Calculated properties

DFT (r2SCAN) gives YRh$_4$CuGa$_2$ (P4/mmm, tetragonal) a modulus of rigidity of 67.6 GPa, an elastic modulus of 180 GPa, a Poisson's ratio of 0.33, a calculated density of 9.93 g/cm^3, a bulk modulus of 177 GPa and a universal anisotropy index A^U of 0.07.